First-principles data

Within MACE-MPA-0 (machine-learned potential), NaO<sub>4</sub>Se in #2 is found to have a softest optical mode frequency at q = 0 (negative if unstable) of 77.05 cm⁻¹.
Within HSE06, Mo<sub>2</sub>TaV in #65 is found to have a softest optical mode frequency at q = 0 (negative if unstable) of 110.4 cm⁻¹.
Within PET-OMat-S (machine-learned potential), NbSi<sub>2</sub>Ti<sub>2</sub> in #127 (-3% uniaxial strain parallel to [110]) is found to have a softest optical mode frequency at q = 0 (negative if unstable) of 128.8 cm⁻¹.
Within HSE06, AlHfTi<sub>6</sub> in #187 (+1% equibiaxial strain in (0001), other strain components zero) is found to have a softest optical mode frequency at q = 0 (negative if unstable) of -84.51 cm⁻¹.
Within rVV10, HfS<sub>2</sub>Se<sub>2</sub>V in #12 is found to have a softest optical mode frequency at q = 0 (negative if unstable) of 51.05 cm⁻¹.
Within r2SCAN, CaCoH<sub>6</sub>Li in #216 ((110) biaxial strain, ε = +2%) is found to have a softest optical mode frequency at q = 0 (negative if unstable) of 150.1 cm⁻¹, a direction-averaged optical dielectric constant of 3.914 and a mean long-wavelength refractive index of 1.978.
Co<sub>3</sub>S<sub>4</sub>Ta in #215 was studied in BEEF-vdW (remark: not the ground state; doubtful: the cells may be in different spin or electronic states, so their differences needn't come from the stated change), where its softest optical mode frequency at q = 0 (negative if unstable) equals 91.84 cm⁻¹.
Within PBEsol, GeH<sub>6</sub>K<sub>2</sub> in #164 (in the K<sub>2</sub>SiH<sub>6</sub> lattice) is found to have a softest optical mode frequency at q = 0 (negative if unstable) of 120.2 cm⁻¹.
Within PBEsol, CdHg2ZnS4 in P3m1 is found to have a softest optical mode frequency at q = 0 (negative if unstable) of 22.24 cm⁻¹, an average κ<sub>L</sub> at room temperature of 1.712 W/mK, a phonon thermal conductivity perpendicular to the c-axis at room temperature of 1.958 W/mK and an isotopically pure lattice thermal conductivity κ<sub>pure</sub> at room temperature, averaged over x, y and z of 1.731 W/mK.
Within PBEsol, Al<sub>2</sub>PdPtZr<sub>2</sub> in #187 is found to have a softest optical mode frequency at q = 0 (negative if unstable) of 65.86 cm⁻¹, a phonon resistivity ρ<sub>ph</sub> perpendicular to c at room temperature of 72.76 μΩ·cm, a phonon-limited resistivity along the c axis at room temperature of 22.06 μΩ·cm, an electron-phonon coupling parameter of 0.800 and an electron mean free path at room temperature of 3.022 nm.
Within MACE-MPA-0 (machine-learned potential), TiNi2Ge in P63/mmc is found to have a softest optical mode frequency at q = 0 (negative if unstable) of 86.39 cm⁻¹.
Within MACE-MPA-0 (machine-learned potential), CaCo<sub>2</sub>SbSi in #107 ((001) biaxial strain, ε = -1.2%) is found to have a softest optical mode frequency at q = 0 (negative if unstable) of 134.7 cm⁻¹.
Mo<sub>4</sub>TaTi<sub>3</sub> in #25 was studied in PET-OMAD-S (machine-learned potential), where its softest optical mode frequency at q = 0 (negative if unstable) equals 113.6 cm⁻¹.
RuZnZr<sub>2</sub> in #123 was studied in PET-OMat-S (machine-learned potential), where its softest optical mode frequency at q = 0 (negative if unstable) equals 112.1 cm⁻¹.
Ag<sub>3</sub>HfNaS<sub>4</sub> in #215 was studied in MACE-MPA-0 (machine-learned potential), where its softest optical mode frequency at q = 0 (negative if unstable) equals 36.81 cm⁻¹.
Hg<sub>3</sub>Ni<sub>2</sub>Zr in #191 was studied in r2SCAN (remark: doubtful: two programs disagree under PBEsol), where its softest optical mode frequency at q = 0 (negative if unstable) equals -62.12 cm⁻¹.
Mg<sub>6</sub>S<sub>2</sub>SeTe<sub>3</sub> in #8 was studied in PET-MAD-S 1.6 (machine-learned potential), where its softest optical mode frequency at q = 0 (negative if unstable) equals 39.99 cm⁻¹.
Within r2SCAN, Al<sub>3</sub>As<sub>6</sub>B<sub>2</sub>In in #156 is found to have a softest optical mode frequency at q = 0 (negative if unstable) of 39.86 cm⁻¹.
Within HSE06, Cs<sub>2</sub>I<sub>4</sub>Se in #139 ((001) biaxial strain, ε = -1.2%) is found to have a softest optical mode frequency at q = 0 (negative if unstable) of 17.75 cm⁻¹.
Within PET-MAD-S 1.6 (machine-learned potential), Rb2CdHgSb2 in P-6m2 is found to have a softest optical mode frequency at q = 0 (negative if unstable) of 32.41 cm⁻¹.
cubic V₂MoCr in Fm3̄m (+0.75% strain applied along the [110] axis) was studied in HISS, where its softest optical mode frequency at q = 0 (negative if unstable) equals 237.9 cm⁻¹.
Within PBEsol, Fe<sub>2</sub>MoNSc in #123 (remark: not the ground state) is found to have a softest optical mode frequency at q = 0 (negative if unstable) of 156.5 cm⁻¹.
Within PET-MAD-S 1.6 (machine-learned potential), AsCaFRu in #129 is found to have a softest optical mode frequency at q = 0 (negative if unstable) of 83.71 cm⁻¹.
Within HSE03, Al<sub>2</sub>La<sub>4</sub>O in #139 is found to have a softest optical mode frequency at q = 0 (negative if unstable) of 48.67 cm⁻¹.